Simulation summary

crystal, symmetry, functional, spin magnetisation [T]
FeNi14W, P4/mmm, r2SCAN + spin-orbit coupling, 0.71
FeHfRhZr, F-43m, r2SCAN + spin-orbit coupling, 0.18